{"formula": "rhombohedral ordered Ba0.5Sr0.5Te", "sg": "R-3m", "xc": "PBE", "net magnetic moment μ [Bohr magnetons per atom]": 0.00}
{"formula": "PO2", "sg": "Cm", "xc": "r2SCAN+rVV10", "net magnetic moment μ [Bohr magnetons per atom]": 0.00}